{"formula": "CaScAlSiO6", "sg": "C2", "xc": "DFT-r2SCAN", "specific heat at constant volume at 298 K [J/(g K)]": 0.723}
{"formula": "AgVOF₄", "sg": "P2₁/c, monoclinic", "xc": "DFT-r2SCAN", "specific heat at constant volume at 298 K [J/(g K)]": 0.564}
{"formula": "gadolinium yttrium oxide GdY₃O₆", "sg": "C2, monoclinic", "xc": "DFT-r2SCAN", "specific heat at constant volume at 298 K [J/(g K)]": 0.390}
{"formula": "Mg(BF4)2", "sg": "C2/m", "xc": "r2SCAN+rVV10", "specific heat at constant volume at 298 K [J/(g K)]": 0.934}
{"formula": "zircon-type gadolinium vanadate", "xc": "DFT-r2SCAN", "specific heat at constant volume at 298 K [J/(g K)]": 0.410}
{"formula": "BaB₂S₄", "sg": "Cc, monoclinic", "xc": "DFT-r2SCAN", "specific heat at constant volume at 298 K [J/(g K)]": 0.467}
{"formula": "barium samarium manganese oxide Ba₅Sm₈Mn₄O₂₁", "sg": "I4/m, tetragonal", "xc": "r2SCAN+U", "specific heat at constant volume at 298 K [J/(g K)]": 0.332}
{"formula": "AuSb2Xe2F12", "sg": "P-1", "xc": "r2SCAN+rVV10", "specific heat at constant volume at 298 K [J/(g K)]": 0.382}
{"formula": "sodium copper selenide NaCuSe", "sg": "P4/nmm, tetragonal", "xc": "DFT-r2SCAN", "specific heat at constant volume at 298 K [J/(g K)]": 0.436}
{"formula": "Mg6CoMnO8", "sg": "P4/mmm", "xc": "r2SCAN+U", "specific heat at constant volume at 298 K [J/(g K)]": 0.791}
{"formula": "magnesium niobium sulfide MgNb₂S₄", "sg": "Pnnm, orthorhombic", "xc": "DFT-r2SCAN", "specific heat at constant volume at 298 K [J/(g K)]": 0.444}
{"formula": "EuGa₂As₂O₇", "sg": "R32, rhombohedral", "xc": "DFT-r2SCAN", "specific heat at constant volume at 298 K [J/(g K)]": 0.416}
{"formula": "kaolinite (Al₂Si₂O₅(OH)₄)", "xc": "r2SCAN+rVV10", "specific heat at constant volume at 298 K [J/(g K)]": 0.921}
{"formula": "half-Heusler ErNiSb", "sg": "F-43m", "xc": "DFT-r2SCAN", "specific heat at constant volume at 298 K [J/(g K)]": 0.206}
{"formula": "BaAl₂TeO₆", "sg": "C2/c, monoclinic", "xc": "DFT-r2SCAN", "specific heat at constant volume at 298 K [J/(g K)]": 0.442}
{"formula": "X1-lanthanum oxyorthosilicate", "xc": "DFT-r2SCAN", "specific heat at constant volume at 298 K [J/(g K)]": 0.388}